formula  space group  functional  result
BeTe2O3F4  Pmn21  HSE06+D3  formation energy per atom -1.99 eV atom⁻¹
ErPS  Pnma, orthorhombic  r2SCAN shifted to the HSE06 gap  refractive index for 589 nm light polarised parallel to the a-axis 3.92; refractive index nb at 589 nm 4.06; RI at 589 nm (along c) 3.20